{"compound": "Ba5CaGa2N6", "space_group": "P1, #1", "method": "Meep, on r²SCAN with the gap of HSE06", "193 nm extinction ratio as a wire-grid polarizer [dB]": 31.9, "WGP transmittance at 193 nm [%]": 29}
{"compound": "Sc3PbC", "space_group": "Pm-3m, #221", "method": "Meep, on r²SCAN", "193 nm extinction ratio as a wire-grid polarizer [dB]": 16.9, "WGP transmittance at 193 nm [%]": 28}
{"compound": "Bi2Te", "space_group": "P-3m1, #164", "method": "Meep, on r²SCAN+D4", "193 nm extinction ratio as a wire-grid polarizer [dB]": 7.4, "WGP transmittance at 193 nm [%]": 21}
{"compound": "La7Mg2N8", "space_group": "P6_3/mmc, #194", "system": "gap: HSE06, wavelength: 193, period: 100, width: 30, height: 150", "method": "an index that was given by hand", "remark": "with an index that was given by hand", "193 nm extinction ratio as a wire-grid polarizer [dB]": 38.3, "WGP transmittance at 193 nm [%]": 26, "film RI at 193 nm": 2.33, "k_film(193 nm)": 1.32}
{"compound": "Be2GeSiN4", "space_group": "I-4, #82", "method": "Meep, on r²SCAN with the gap of HSE06", "193 nm extinction ratio as a wire-grid polarizer [dB]": 5.5, "WGP transmittance at 193 nm [%]": 60}
{"compound": "CaBi2O4", "space_group": "C2/c, #15", "method": "Meep, on r²SCAN with the gap of HSE06", "193 nm extinction ratio as a wire-grid polarizer [dB]": 43.0, "WGP transmittance at 193 nm [%]": 28}
{"compound": "Li4Ag4Cd3", "space_group": "Immm, #71", "method": "Meep, on r²SCAN", "193 nm extinction ratio as a wire-grid polarizer [dB]": 1.7, "WGP transmittance at 193 nm [%]": 15}